{"compound": "BaFeSO", "space_group": "P2_1/m", "method": "vdW-DF-C09", "total magnetic moment per formula unit [μB]": 0.00}
{"compound": "Hg2SiSe4", "space_group": "I-4", "method": "r2SCAN+rVV10", "net magnetic moment per formula unit [μB]": 0.00}
{"compound": "CrMn3O6", "space_group": "R3", "method": "BLYP", "remark": "another spin order may be lower", "net magnetic moment [μB/formula unit]": 3.0}
{"compound": "CoIn2Te4", "space_group": "C2", "method": "rMS-RPBEl", "remark": "another spin order may be lower", "magnetic moment [μB/formula unit]": 2.95}
{"compound": "LaScMn2O6", "space_group": "P-3m1", "method": "PBEsol", "remark": "another spin order may be lower", "magnetic moment [μB per formula unit]": 8.0}
{"compound": "Cu2InGaO4", "space_group": "P-3m1", "method": "r2SCAN+rVV10", "net magnetic moment [μB per formula unit]": 0.00}
{"compound": "ScCl3", "space_group": "R-3", "method": "optB86b-vdW", "total spin moment [μB/formula unit]": 0.00}
{"compound": "Ba9Sr40Zn26", "space_group": "P2/m", "method": "PBEsol", "total magnetic moment per formula unit [μB]": 0.00}
{"compound": "Ca23PdSn4O32", "space_group": "P2/m", "method": "r2SCANh", "total spin moment [μB per formula unit]": 0.00}
{"compound": "Fe8Co5B2", "space_group": "I4_1/amd", "method": "r2SCAN", "net moment per formula unit [μB]": 31.0}
{"compound": "LaCo", "space_group": "P6_3/mmc", "method": "r2SCAN", "remark": "doubtful; other calculations of this phase find no net moment", "total spin moment [μB/formula unit]": 0.51}
{"compound": "RbLiSe", "space_group": "P4/nmm", "method": "PBE", "magnetic moment [μB/formula unit]": 0.00}
{"compound": "LaY5Ag4", "space_group": "P4/mmm", "method": "r2SCAN", "total spin moment [μB/formula unit]": 0.00}
{"compound": "Sr2Pt2Al", "space_group": "Immm", "method": "PBE", "magnetic moment [μB/formula unit]": 0.00}
{"compound": "calcium ferrite", "space_group": "I4_1/amd", "method": "MS2", "net magnetic moment [μB/formula unit]": 0.00}
{"compound": "MgCrF5", "space_group": "C2/c", "method": "r2SCAN", "net moment [μB per formula unit]": 3.00}
{"compound": "YVO3", "space_group": "P63/mmc", "method": "PBE", "remark": "another spin order may be lower", "net moment [μB per formula unit]": 1.80}
{"compound": "EuSnI4", "space_group": "P2/m", "method": "r2SCAN", "remark": "the magnetic order is undecided", "net moment [μB/formula unit]": 7.00}
{"compound": "RbMnFeS3", "space_group": "C2/m", "method": "r2SCAN+rVV10", "net moment per formula unit [μB]": 0.00}
{"compound": "Ba2CuGaS4", "space_group": "Fddd", "method": "PBE", "total magnetic moment per formula unit [μB]": 0.00}
{"compound": "LuTeCl", "space_group": "P6_3mc", "method": "PBE", "magnetic moment per formula unit [μB]": 0.00}
{"compound": "Ag2CdVS2Te2", "space_group": "Fmm2", "method": "PBEsol+SOC", "remark": "another spin order may be lower", "net moment per formula unit [μB]": 1.0}
{"compound": "PdNi3", "space_group": "P4/mmm", "method": "PW91", "net magnetic moment [μB/formula unit]": 2.09}
{"compound": "Bi24IrSb7Se48", "space_group": "Cm", "method": "r2SCAN+rVV10", "magnetic moment [μB per formula unit]": 0.00}
{"compound": "Na3Ca2NbO6", "space_group": "Fddd", "method": "PBEsol", "total magnetic moment [μB/formula unit]": 0.00}
{"compound": "BaSr2Ti2O7", "space_group": "I4/mmm", "method": "r2SCAN", "magnetic moment [μB/formula unit]": 0.00}
{"compound": "Y3N2F2", "space_group": "Cmcm", "method": "r2SCAN+D4", "remark": "the magnetic order is undecided", "total spin moment per formula unit [μB]": 0.55}
{"compound": "Na2Fe3O6", "space_group": "C2/m", "method": "r2SCAN", "total spin moment per formula unit [μB]": 0.00}
{"compound": "cubic Laves phase LaRu2", "method": "BLYP", "total spin moment per formula unit [μB]": 0.00}
{"compound": "EuCu2Al3", "space_group": "P6/mmm", "method": "r2SCAN+SOC", "remark": "other calculations of this phase find no net moment", "net moment per formula unit [μB]": 6.78}
{"compound": "V2Se3", "space_group": "P-1", "method": "r2SCAN", "remark": "not the ground state", "magnetic moment [μB/formula unit]": 4.0}
{"compound": "TmMg7B16", "space_group": "P6/mmm", "method": "r2SCAN", "remark": "4f moments left out", "net moment per formula unit [μB]": 0.00}